Computed values

| Compound | Symmetry | Method | Result |
|---|---|---|---|
| orthorhombic NiRh<sub>2</sub>Te<sub>2</sub> | Ibam, no. 72 | r2SCAN | conventional cell volume (20 atoms) 347.4 Å³ |
| Aurivillius-phase SrBi<sub>2</sub>Nb<sub>2</sub>O<sub>9</sub> | Cmc2<sub>1</sub>, no. 36 | PBE0 | conventional cell volume 781.2 Å³; number of atoms in the cell 56; volume per atom 13.95 Å³ |
| orthorhombic P<sub>2</sub>S<sub>2</sub>Se | Immm, no. 71 | PET-OMat-S (machine-learned potential) | conventional cell volume 190.1 Å³; number of formula units Z 2 |
| ScHfN | P-6m2 | HSE06 | conventional cell volume 92.77 Å³; number of atoms in the cell 6 |
| trigonal Pb<sub>2</sub>Hg<sub>4</sub>STe<sub>5</sub> | P3m1, no. 156 | r2SCAN | conventional cell volume 444.2 Å³; number of atoms in the cell 12; volume per atom 37.01 Å³ |
| NaCl-type SrO | - | PBEsol | conventional cell volume (8 atoms) 135.3 Å³ |
| NaY2InS4 | P2/m | r2SCAN+rVV10 | conventional cell volume 193.3 Å³; number of atoms in the cell 8 |
| cubic BeCu<sub>3</sub>S<sub>4</sub> | P-43m, no. 215 | r2SCAN+D3(BJ) | conventional cell volume (Z = 1) 129.7 Å³ |
| RuFe2Co | P4/mmm | PBE | conventional cell volume (4 atoms) 49.43 Å³; volume per atom 12.36 Å³ |
| ZrRu3O8 | Immm | GFN1-xTB (tight binding) | conventional cell volume 260.2 Å³; number of formula units Z 2; volume per atom 10.84 Å³ |
| triclinic I<sub>4</sub>O<sub>10</sub> | P-1, no. 2 | r2SCAN+D4 | conventional cell volume (Z = 1) 238.4 Å³ |
| rhombohedral Sr<sub>6</sub>ScGa(BO<sub>3</sub>)<sub>6</sub> | R-3, no. 148 | r2SCAN | conventional cell volume (hexagonal axes, 96 atoms) 1141 Å³ |